Simulation summary

1. Zr-Ti-Pd compound ZrTiPd₂ (P2₁/m, No. 11): DFT (r2SCAN) convex hull distance ΔE_hull 53 meV atom⁻¹, cohesive energy 5.23 eV atom⁻¹, DOS at the Fermi level 0.76 per eV per atom, unenhanced Sommerfeld coefficient γ 7.20 mJ/(mol K²), mass per unit volume 8.59 g/cm^3
2. ReRh5Ni2 (I4/mmm): PBEsol+DMFT coefficient of the T-linear term in the electronic heat capacity 31.960 mJ/(mol K²)
3. YbAl2S4 (Cccm): DFT (r2SCAN) constant-volume heat capacity at 50 K 39.9 J/(mol K), constant-volume heat capacity at 100 K 82.6 J/(mol K), constant-volume heat capacity at 200 K 130.9 J/(mol K), constant-volume heat capacity at 298 K 151.2 J/(mol K), constant-volume heat capacity at 600 K 168.0 J/(mol K), constant-volume heat capacity at 1000 K 172.2 J/(mol K)
4. barium iron scandium oxide Ba₃Fe₂ScO₉ (P3̄m1, No. 164): r²SCAN+U convex hull distance ΔE_hull 37 meV atom⁻¹, DOS at the Fermi level 0.25 per eV per atom, unenhanced Sommerfeld coefficient γ 8.8 mJ/(mol K²), mass per unit volume 6.14 g/cm^3